First-principles data

monoclinic Mg3Ag2Ga4 [#12]; r2SCAN; N_4d(EF) of Ag in states/(eV·Ag atom): 0.052; N_4s(EF) of Ga in states/(eV·Ga atom): 0.040; N_4p(EF) of Ga in states/(eV·Ga atom): 0.42
P-43m Cu3VS4(110) on F-43m InSb(110); r²SCAN+rVV10; work of interfacial separation: 0.706 J m-2; d_min (film–substrate): 2.49 angstrom